Calculated properties

hexagonal MoLu6Sb2 [No. 189] by r²SCAN+rVV10 => size of the Sb NMR quadrupolar coupling CQ 0.583 MHz, Sb NQR frequency ν_NQR (highest line) 0.175 MHz
orthorhombic PtRhCoHf [No. 47] by r2SCAN => size of the Co NMR quadrupolar coupling CQ 36.7 MHz, Co NQR frequency ν_NQR (highest line) 7.80 MHz, principal component of the electric field gradient at the rhodium site -6.16 ×10²¹ V/m², EFG asymmetry (Rh) 0.82
LaMg5Ni2 [Immm] by r2SCAN => size of the Ni NMR quadrupolar coupling CQ 6.24 MHz, Ni NQR frequency ν_NQR (highest line) 3.28 MHz
ScRhIn [P-62m] by r2SCAN => size of the In NMR quadrupolar coupling CQ 189 MHz, In NQR frequency ν_NQR (highest line) 31.2 MHz
La3RhIn3Ge2 [P-62m] by r2SCAN => size of the Ge NMR quadrupolar coupling CQ 61.0 MHz, Ge NQR frequency ν_NQR (highest line) 10.2 MHz
Ca2Rh5AlP2 [P4/mbm] by r2SCAN => size of the Al NMR quadrupolar coupling CQ 2.76 MHz, Al NQR frequency ν_NQR (highest line) 0.827 MHz, principal component of the electric field gradient at the phosphorus site -1.01 ×10²¹ V/m², EFG asymmetry (P) 0.14
Sc2Ir3Ge [R-3m] by r2SCAN => size of the Ge NMR quadrupolar coupling CQ 36.3 MHz, Ge NQR frequency ν_NQR (highest line) 6.05 MHz
monoclinic BiKO2 [No. 15] by r2SCAN => size of the Bi NMR quadrupolar coupling CQ 649 MHz, Bi NQR frequency ν_NQR (highest line) 101 MHz, principal component of the electric field gradient at the oxygen site 7.68 ×10²¹ V/m², EFG asymmetry (O) 0.43, size of the O NMR quadrupolar coupling CQ 4.75 MHz, O NQR frequency ν_NQR (highest line) 1.38 MHz
CaCu2S2 [I41/amd] by r2SCAN => size of the Cu NMR quadrupolar coupling CQ 54.9 MHz, Cu NQR frequency ν_NQR (highest line) 27.5 MHz, principal component of the electric field gradient at the sulfur site -3.36 ×10²¹ V/m², EFG asymmetry (S) 0.41, size of the S NMR quadrupolar coupling CQ 5.63 MHz, S NQR frequency ν_NQR (highest line) 2.89 MHz
ZrMn2Ga5 [I4/mmm] by r2SCAN => size of the Mn NMR quadrupolar coupling CQ 31.8 MHz, Mn NQR frequency ν_NQR (highest line) 9.54 MHz
cubic CrAs3 [No. 204] by r2SCAN => size of the As NMR quadrupolar coupling CQ 164 MHz, As NQR frequency ν_NQR (highest line) 87.8 MHz
trigonal Rh3NbMg2 [No. 164] by r2SCAN => size of the Nb NMR quadrupolar coupling CQ 17.8 MHz, Nb NQR frequency ν_NQR (highest line) 2.97 MHz
tetragonal Ga2Ni9V [No. 123] by r2SCAN => size of the Ga NMR quadrupolar coupling CQ 1.24 MHz, Ga NQR frequency ν_NQR (highest line) 0.620 MHz
Y2AlS [Cmcm] by r2SCAN => size of the S NMR quadrupolar coupling CQ 5.61 MHz, S NQR frequency ν_NQR (highest line) 2.82 MHz
tetragonal GaAu5Ba2 [No. 107] by r2SCAN => size of the Ga NMR quadrupolar coupling CQ 10.9 MHz, Ga NQR frequency ν_NQR (highest line) 5.45 MHz
CaSc2Te4 [Cmcm] by r²SCAN+rVV10 => size of the Sc NMR quadrupolar coupling CQ 9.20 MHz, Sc NQR frequency ν_NQR (highest line) 1.97 MHz